{"compound": "NaZn4P3", "space_group": "R-3m", "method": "DFT-r2SCAN", "average QTAIM atomic volume of Na [Å³]": 9.3, "average QTAIM atomic volume of Zn [Å³]": 14.5, "average QTAIM atomic volume of P [Å³]": 26.8}
{"compound": "C7H6N4S3", "space_group": "P21", "method": "r2SCAN+rVV10", "average QTAIM atomic volume of C [Å³]": 8.5, "average QTAIM atomic volume of H [Å³]": 6.6, "average QTAIM atomic volume of N [Å³]": 13.7, "average QTAIM atomic volume of S [Å³]": 23.3}
{"compound": "HfTaCAs", "space_group": "#186", "method": "DFT-r2SCAN", "average QTAIM atomic volume of Hf [Å³]": 12.4, "average QTAIM atomic volume of Ta [Å³]": 12.7, "average QTAIM atomic volume of C [Å³]": 13.2, "average QTAIM atomic volume of As [Å³]": 21.2}
{"compound": "Sr2Rh2CuGe3", "space_group": "#38", "method": "DFT-r2SCAN", "average QTAIM atomic volume of Sr [Å³]": 18.1, "average QTAIM atomic volume of Rh [Å³]": 20.1, "average QTAIM atomic volume of Cu [Å³]": 20.1, "average QTAIM atomic volume of Ge [Å³]": 21.3}
{"compound": "Ca3MgAg3", "space_group": "C2/m", "method": "DFT-r2SCAN", "average QTAIM atomic volume of Ca [Å³]": 16.7, "average QTAIM atomic volume of Mg [Å³]": 11.0, "average QTAIM atomic volume of Ag [Å³]": 41.2}
{"compound": "Cu10Mn2Sb4S13", "space_group": "#121", "method": "DFT-r2SCAN", "average QTAIM atomic volume of Cu [Å³]": 14.0, "average QTAIM atomic volume of Mn [Å³]": 14.1, "average QTAIM atomic volume of Sb [Å³]": 24.1, "average QTAIM atomic volume of S [Å³]": 22.8}
{"compound": "Y2Mg3Ga2", "space_group": "#12", "method": "DFT-r2SCAN", "average QTAIM atomic volume of Y [Å³]": 18.9, "average QTAIM atomic volume of Mg [Å³]": 16.7, "average QTAIM atomic volume of Ga [Å³]": 37.8}
{"compound": "MnIn2Se2S2", "space_group": "#160", "method": "r2SCAN+rVV10", "average QTAIM atomic volume of Mn [Å³]": 13.7, "average QTAIM atomic volume of In [Å³]": 18.1, "average QTAIM atomic volume of Se [Å³]": 31.6, "average QTAIM atomic volume of S [Å³]": 29.3}
{"compound": "TiCo5Ga4", "space_group": "P4/mmm", "method": "DFT-r2SCAN", "average QTAIM atomic volume of Ti [Å³]": 9.0, "average QTAIM atomic volume of Co [Å³]": 12.7, "average QTAIM atomic volume of Ga [Å³]": 11.9}
{"compound": "Na2HgMnBr6", "space_group": "#146", "method": "r2SCAN+U+rVV10", "average QTAIM atomic volume of Na [Å³]": 9.5, "average QTAIM atomic volume of Hg [Å³]": 21.6, "average QTAIM atomic volume of Mn [Å³]": 12.5, "average QTAIM atomic volume of Br [Å³]": 37.2}
{"compound": "WRu2", "space_group": "C2/m", "method": "DFT-r2SCAN", "average QTAIM atomic volume of W [Å³]": 14.0, "average QTAIM atomic volume of Ru [Å³]": 14.5}
{"compound": "Y3Te4", "space_group": "#12", "method": "r2SCAN+rVV10", "average QTAIM atomic volume of Y [Å³]": 16.6, "average QTAIM atomic volume of Te [Å³]": 44.3}
{"compound": "Hf4GeC3", "space_group": "#194", "method": "DFT-r2SCAN", "average QTAIM atomic volume of Hf [Å³]": 12.0, "average QTAIM atomic volume of Ge [Å³]": 23.3, "average QTAIM atomic volume of C [Å³]": 14.0}
{"compound": "Ti3SnO8", "space_group": "#3", "method": "DFT-r2SCAN", "average QTAIM atomic volume of Ti [Å³]": 7.0, "average QTAIM atomic volume of Sn [Å³]": 9.7, "average QTAIM atomic volume of O [Å³]": 12.1}
{"compound": "Y8RuCu2", "space_group": "#12", "method": "DFT-r2SCAN", "average QTAIM atomic volume of Y [Å³]": 21.1, "average QTAIM atomic volume of Ru [Å³]": 44.1, "average QTAIM atomic volume of Cu [Å³]": 35.5}
{"compound": "Ag2Zn3Al7", "space_group": "#10", "method": "DFT-r2SCAN", "average QTAIM atomic volume of Ag [Å³]": 22.8, "average QTAIM atomic volume of Zn [Å³]": 16.3, "average QTAIM atomic volume of Al [Å³]": 15.1}
{"compound": "PdBr3F", "space_group": "#12", "method": "DFT-r2SCAN", "average QTAIM atomic volume of Pd [Å³]": 16.5, "average QTAIM atomic volume of Br [Å³]": 28.5, "average QTAIM atomic volume of F [Å³]": 15.3}
{"compound": "LaMgZn2", "space_group": "P63/mmc", "method": "DFT-r2SCAN", "average QTAIM atomic volume of La [Å³]": 24.6, "average QTAIM atomic volume of Mg [Å³]": 10.0, "average QTAIM atomic volume of Zn [Å³]": 27.6}
{"compound": "LiIrGe", "space_group": "P4/nmm", "method": "DFT-r2SCAN", "average QTAIM atomic volume of Li [Å³]": 3.8, "average QTAIM atomic volume of Ir [Å³]": 21.7, "average QTAIM atomic volume of Ge [Å³]": 24.8}
{"compound": "MnFe2CuN", "space_group": "#123", "method": "DFT-r2SCAN", "average QTAIM atomic volume of Mn [Å³]": 10.8, "average QTAIM atomic volume of Fe [Å³]": 11.1, "average QTAIM atomic volume of Cu [Å³]": 14.6, "average QTAIM atomic volume of N [Å³]": 8.8}
{"compound": "AgAuF7", "space_group": "#62", "method": "DFT-r2SCAN", "average QTAIM atomic volume of Ag [Å³]": 14.4, "average QTAIM atomic volume of Au [Å³]": 11.5, "average QTAIM atomic volume of F [Å³]": 15.1}
{"compound": "CaIn4Bi2", "space_group": "P21/c", "method": "r2SCAN+rVV10", "average QTAIM atomic volume of Ca [Å³]": 15.9, "average QTAIM atomic volume of In [Å³]": 29.3, "average QTAIM atomic volume of Bi [Å³]": 37.2}
{"compound": "KPuVO5", "space_group": "C2/c", "method": "r2SCAN+U", "average QTAIM atomic volume of K [Å³]": 19.8, "average QTAIM atomic volume of Pu [Å³]": 16.7, "average QTAIM atomic volume of V [Å³]": 7.7, "average QTAIM atomic volume of O [Å³]": 17.6}
{"compound": "NiAl14", "space_group": "P42/mnm", "method": "DFT-r2SCAN", "average QTAIM atomic volume of Ni [Å³]": 19.7, "average QTAIM atomic volume of Al [Å³]": 15.3}
{"compound": "AgCoPO4", "space_group": "P-1", "method": "r2SCAN+U", "average QTAIM atomic volume of Ag [Å³]": 18.0, "average QTAIM atomic volume of Co [Å³]": 9.7, "average QTAIM atomic volume of P [Å³]": 2.7, "average QTAIM atomic volume of O [Å³]": 12.9}
{"compound": "Ca2MnO4 (dicalcium manganate)", "space_group": "#64", "method": "r2SCAN+U", "average QTAIM atomic volume of Ca [Å³]": 11.5, "average QTAIM atomic volume of Mn [Å³]": 6.4, "average QTAIM atomic volume of O [Å³]": 12.8}
{"compound": "Y2RhPt9", "space_group": "P4/mmm", "method": "DFT-r2SCAN", "average QTAIM atomic volume of Y [Å³]": 12.0, "average QTAIM atomic volume of Rh [Å³]": 13.8, "average QTAIM atomic volume of Pt [Å³]": 17.8}
{"compound": "MgRhCuGa", "space_group": "#216", "method": "DFT-r2SCAN", "average QTAIM atomic volume of Mg [Å³]": 5.1, "average QTAIM atomic volume of Rh [Å³]": 21.5, "average QTAIM atomic volume of Cu [Å³]": 14.8, "average QTAIM atomic volume of Ga [Å³]": 14.1}
{"compound": "CdH2Se2O8", "space_group": "#14", "method": "DFT-r2SCAN", "average QTAIM atomic volume of Cd [Å³]": 14.3, "average QTAIM atomic volume of H [Å³]": 1.6, "average QTAIM atomic volume of Se [Å³]": 8.3, "average QTAIM atomic volume of O [Å³]": 17.0}
{"compound": "BaGd2Mn2O7", "space_group": "#136", "method": "r2SCAN+U", "average QTAIM atomic volume of Ba [Å³]": 21.0, "average QTAIM atomic volume of Gd [Å³]": 14.5, "average QTAIM atomic volume of Mn [Å³]": 7.7, "average QTAIM atomic volume of O [Å³]": 12.7}
{"compound": "Sc4Pd3Ge", "space_group": "R-3m", "method": "DFT-r2SCAN", "average QTAIM atomic volume of Sc [Å³]": 11.1, "average QTAIM atomic volume of Pd [Å³]": 25.0, "average QTAIM atomic volume of Ge [Å³]": 25.5}
{"compound": "CuZn3W4O16", "space_group": "#3", "method": "r2SCAN+U", "average QTAIM atomic volume of Cu [Å³]": 8.9, "average QTAIM atomic volume of Zn [Å³]": 8.7, "average QTAIM atomic volume of W [Å³]": 8.8, "average QTAIM atomic volume of O [Å³]": 12.1}